Q: What does r²SCAN give for a (101̄1) slab of BaRu₂O₆ (space group P3̄1m, trigonal)?
A: The r2SCAN-calculated hydrogen adsorption energy ΔE_H is -0.92 eV, the CH₃ adsorption energy (r2SCAN) is 0.26 eV and the ΔE(H*) − ΔE(CH₃*) computed with r2SCAN is -1.17 eV.

Task: estimate the r²SCAN result for the (112) surface of spinel Cu2GeO4 (space group I41/amd).
Answer: r2SCAN-calculated hydrogen adsorption energy ΔE_H -1.54 eV